Simulation summary

rhombohedral Rb$_2$BaSrI$_6$ (R3) by r²SCAN => unit-cell volume (hexagonal axes) 1590 Å³, number of formula units Z 3
tetragonal Ga$_3$AlSb$_4$ (P-4m2) by r²SCAN => unit-cell volume 231.9 Å³, number of formula units Z 1
orthorhombic Hf$_2$Sn (Cmmm) by HSEsol => unit-cell volume 252.5 Å³, number of atoms in the cell 12
FeCo4Ga (P3m1) by r²SCAN => unit-cell volume (6 atoms) 68.58 Å³, volume per atom 11.43 Å³
trigonal Hf$_6$NO (P-3) by PET-MAD-S 1.6 (machine-learned potential) => unit-cell volume (Z = 3) 410.7 Å³, volume per atom 17.11 Å³
orthorhombic MnSn$_2$TaO$_8$ (Cmmm) by MACE-MPA-0 (machine-learned potential) => unit-cell volume 288.9 Å³, number of formula units Z 2
Ge by PBEsol => unit-cell volume 182.6 Å³, number of atoms in the cell 8
Nb3TiN3 (Immm) by LDA => unit-cell volume 156.8 Å³, number of atoms in the cell 14
cubic MgIrSb (F-43m) by r²SCAN => unit-cell volume 240.4 Å³, number of atoms in the cell 12, volume per atom 20.03 Å³
cubic Cu$_3$PdN (Pm-3m) by PBEsol => unit-cell volume (Z = 1) 55.91 Å³, volume per atom 11.18 Å³
Hf3ZrO8 (I-42m) by r²SCAN => unit-cell volume 264.7 Å³, number of formula units Z 2, volume per atom 11.03 Å³
Zr4PbGe (Imma) by r²SCAN => unit-cell volume 527.6 Å³, number of formula units Z 4
hexagonal HgS (P6$_3$mc) by Stillinger-Weber (force field) => unit-cell volume 402.0 Å³, number of formula units Z 8
Y2Pt4In3Ge (P-4m2) by r²SCAN => unit-cell volume (10 atoms) 207.1 Å³, volume per atom 20.71 Å³
cubic Zn$_6$GeO$_8$ (Fm-3m) by rigid-ion Morse (force field) => unit-cell volume (60 atoms) 582.1 Å³
Li2OsCl6 (R-3) by rVV10 => unit-cell volume (hexagonal axes, 27 atoms) 564.7 Å³
orthorhombic GeSb$_2$Te$_4$ (Pbam) by rev-vdW-DF2 => unit-cell volume 461.1 Å³, number of atoms in the cell 14, volume per atom 32.94 Å³
L21 Co$_2$TiAl by r2SCAN+D3 => unit-cell volume 193.8 Å³, number of formula units Z 4, volume per atom 12.11 Å³
tetragonal CaCu$_2$Zn$_2$ (I4/mmm) by vdW-DF2 => unit-cell volume 195.7 Å³, number of atoms in the cell 10
orthorhombic SrAu$_6$Bi$_2$ (Immm) by r²SCAN => unit-cell volume 434.0 Å³, number of formula units Z 2, volume per atom 24.11 Å³
Ba5Ga5Bi (P-6m2) by r²SCAN => unit-cell volume (Z = 1) 345.8 Å³
rhombohedral ZnTi$_2$N$_3$ (R3m) by r²SCAN => unit-cell volume (hexagonal axes, Z = 3) 183.6 Å³
τ-boride Nb$_2$Ni$_{21}$B$_6$ by PBE => unit-cell volume 1163 Å³, number of formula units Z 4
Ag2ScGaSe2Te2 (C2) by HSE06 => unit-cell volume (Z = 2) 470.4 Å³
Fe3CoPtNi (P4mm) by r²SCAN => unit-cell volume 73.92 Å³, number of formula units Z 1
CuBiOTe (P4/nmm) by MACE-MPA-0 (machine-learned potential) => unit-cell volume 160.3 Å³, number of formula units Z 2
orthorhombic MoCu (Pmma) by LDA => unit-cell volume 52.14 Å³, number of formula units Z 2
cubic Cs$_2$CaOsO$_6$ (Fm-3m) by PBE => unit-cell volume 648.8 Å³, number of formula units Z 4
cubic BaNbO$_3$ by PBEsol => unit-cell volume (5 atoms) 67.60 Å³
trigonal CMo$_2$ (P-3m1) by r2SCAN+SOC => unit-cell volume (Z = 1) 37.47 Å³, volume per atom 12.49 Å³
hexagonal ZrCoGa (P-62m) by r²SCAN => unit-cell volume 137.5 Å³, number of formula units Z 3
trigonal TiSiCSn (P3m1) by PBE => unit-cell volume (4 atoms) 71.91 Å³